Simulation summary

CoPtSbO₆ (P3̄1c, trigonal) | r2SCAN+U | worst-axis ρ_0λ: 42.6 ×10⁻¹⁶ Ω m² | transport spin polarization: -100 %
TaV2In2C2 (P-3m1) | PBEsol | magnetic moment: 0.00 μ_B/atom
HgBeSe₂ (I4̄2d, tetragonal) | r2SCAN with spin–orbit coupling | thermoelectric power of the undoped crystal at 900 K: -474 uV/K
CaLu₂O₄ (Pnma, orthorhombic) | Boltzmann equation in r2SCAN | fraction of the phonon thermal conductivity carried by interband tunneling at 300 K (r2SCAN BTE): 14.94 % | ratio of largest to smallest principal lattice thermal conductivity at 300 K from the phonon Boltzmann equation at the r²SCAN level: 2.61 | r2SCAN BTE phonon thermal conductivity κ_ph in the direction of poorest heat conduction at 300 K: 2.02 W/(m·K) | average frequency-normalised phonon linewidth at 300 K (Boltzmann transport, r2SCAN): 3.80 % | average lattice thermal conductivity at 300 K (r2SCAN): 3.1 W/(m·K)
Zr2Ti3Ru (R-3m) | r2SCAN | mean interband ε″ (800–2500 nm): 51
BiS2 (C2/m) | r2SCAN+rVV10 | phonon cutoff frequency: 466 cm^-1 | mean vibrational frequency: 168 cm^-1 | Debye temp. (from avg. phonon frequency): 322 K | largest gap in the phonon spectrum: 150 cm^-1 | zero-point vibrational energy (ZPVE): 31.2 meV/atom | constant-volume specific heat capacity at 298 K: 0.255 kJ/(kg K)
AlV2O4 (Fd-3m) | r2SCAN | E_f: -2.83 eV/atom
C₈H₁₀Mn₃N₈O₁₀ (P2₁/c, monoclinic) | r2SCAN+rVV10 | maximum sphere-projected spin moment: 4.23 μ_B | average spin splitting in the highest 1 eV of occupied states: 0.014 eV | average spin splitting within 1 eV above the conduction band minimum: 0.010 eV | min E(other magnetic orders) − min E(altermagnetic orders): 0.4 meV per magnetic atom
Zn₃Ta₂O₈ (C2/c, monoclinic) | r2SCAN | electric field gradient V_zz at Ta: -11.2 ×10²¹ V/m² | asymmetry parameter of the electric field gradient at Ta: 0.53 | Ta quadrupolar coupling constant C_Q (absolute value): 862 MHz | highest ν_NQR(Ta): 179 MHz
SrGeO₃ (C2/c, monoclinic) | r2SCAN | square root of the a-axis mean-square displacement of O at 298 K: 0.103 Å | u_rms(O) along b at 298 K: 0.118 Å | O c-axis RMS displacement at 298 K: 0.110 Å
Cs₂K₂ZnP₂ (R3̄m, rhombohedral) | r2SCAN | min. optical phonon freq. at Γ (imag. as negative): 40.03 cm^-1
CaPdNiP₂ (I4̄m2, tetragonal), +2.4% [001] uniaxial strain | mTASK | density of states within about 0.2 eV of the Fermi energy: 0.417 states/eV per atom
Gd₂Cl₃ (C2/m, monoclinic), T/K = 600 | r2SCAN+rVV10 | a-axis lattice thermal conductivity of a single 100 nm grain: 0.86 W/(m·K) | lattice contribution to the thermal conductivity along b within one grain of size 100 nm: 2.1 W/(m·K) | intragrain lattice thermal conductivity along c for a grain size of 100 nm: 0.76 W/(m·K)
U₃Cu₃Sb₄ (I4̄3d, cubic) | r2SCAN | magnetic moment: 0.00 μ_B/atom
NaMn₃Te₆ (P3̄m1, trigonal) | r2SCAN+DMFT at 600 K with a fixed double counting | magnetic-ion character at the poorer band edge in DMFT, set to 0 if gapless or if a wide band determines the gap: 0.00 %
C5H8N6O (P21/c) | r2SCAN+rVV10 | N 2p PDOS per atom integrated over occupied states: 4.0 | nitrogen 2p band centre (filled states only, valence band top at zero): -5.22 eV